Within r2SCAN, monoclinic AgZn$_3$Ga$_4$ (C2/m) is found to have an Ag 4d orbital occupancy per atom of 9.8, a silver 4d band centre (filled states only, Fermi level at zero) of -5.61 eV, a Zn 3d orbital occupancy per atom of 10, a zinc 3d band centre (filled states only, Fermi level at zero) of -7.94 eV, a Ga 4s orbital occupancy per atom of 1.3 and a gallium 4s band centre (filled states only, Fermi level at zero) of -5.84 eV.